Simulation summary

## wurtzite aluminium arsenide
r2SCAN+rVV10 results
cell volume V (4 atoms): 90.90 Å³

## rock-salt sodium bromide
r2SCAN+D3 results
unit cell volume (8 atoms): 204.0 Å³
volume per atom: 25.50 Å³

## BaAu2Ga (R-3m)
HSE results
volume of the conventional unit cell (hexagonal axes): 313.3 Å³
number of formula units Z: 3
volume per atom: 26.11 Å³

## B6O (R-3m)
DFT-LDA results
volume of the conventional unit cell (hexagonal axes, 42 atoms): 298.2 Å³
volume per atom: 7.100 Å³

## TaRh3 (P63/mmc)
PET-OMat-S (machine-learned potential) results
unit cell volume (8 atoms): 118.3 Å³

## chromium ditelluride (Pa-3)
r2SCAN+rVV10 results
unit-cell volume: 297.0 Å³
number of formula units Z: 4

## Co5 Mn1 Pt6 (P2/m)
r²SCAN results
unit cell volume (12 atoms): 164.0 Å³
volume per atom: 13.67 Å³

## C$_{17}$H$_{13}$AgClN$_3$S (P-1)
r2SCAN+rVV10 results
cell volume (72 atoms): 753.8 Å³